Simulation summary

compound, symmetry, functional, remark, result
MnCd3Se4, P-42m, GGA-PBEsol, doubtful: two programs disagree under PBEsol, conventional cell volume (Z = 1) 215.7 Å³; volume per atom 26.96 Å³
Al4 As1 In1 Sb4, "R3m, #160", r2SCAN+D3(BJ)-ATM, -, conventional cell volume (hexagonal axes) 864.7 Å³; number of formula units Z 3
CeTeCl, P4/nmm, MACE-MPA-0 (machine-learned potential), -, conventional cell volume (Z = 2) 167.7 Å³; volume per atom 27.94 Å³
L12 FePd₃, -, EAM (force field), -, conventional cell volume 56.13 Å³; number of formula units Z 1
potassium rubidium thallium iodide K₂RbTlI₄, "P2/m, #10", r2SCAN meta-GGA, -, conventional cell volume 367.3 Å³; number of formula units Z 1
manganese thallium lead arsenide Mn₂TlPb₂As₂, "I4mm, #107", r2SCAN meta-GGA, -, conventional cell volume (Z = 2) 341.2 Å³
BaPr3O4N, Cmc21, GGA-PBE, -, conventional cell volume (36 atoms) 659.2 Å³
iron cobalt nickel silicide Fe₂Co₆NiSi₃, "I4/mmm, #139", MACE-MPA-0 (machine-learned potential), -, conventional cell volume (Z = 2) 262.9 Å³
Cd3Zn2Se2Te3, Imm2, Stillinger-Weber (force field), -, conventional cell volume 581.9 Å³; number of atoms in the cell 20
CrSi2P2Cl2, Cm, r2SCAN meta-GGA, -, conventional cell volume (Z = 2) 312.3 Å³; volume per atom 22.31 Å³
chromium titanium oxide CrTiO₄, "P2₁/c, #14", r2SCAN meta-GGA, -, conventional cell volume (12 atoms) 118.8 Å³
RbPdCd3, R-3m, r2SCAN+rVV10, -, "conventional cell volume (hexagonal axes, 30 atoms) 837.9 Å³"
Hf-V-Ir compound Hf₂VIr₃, "R3̄m, #166", r2SCAN meta-GGA, -, conventional cell volume (hexagonal axes) 293.4 Å³; number of formula units Z 3
Pb3Ti2SnO9, P4/mmm, MACE-MPA-0 (machine-learned potential), -, conventional cell volume 195.5 Å³; number of formula units Z 1
Cr4 La4 S1 Se1, "C2/m, #12", HSE06 hybrid DFT, not the ground state; doubtful, conventional cell volume 459.8 Å³; number of atoms in the cell 20
V2Mn3Al, Cmmm, PET-OMat-S (machine-learned potential), -, conventional cell volume (12 atoms) 147.0 Å³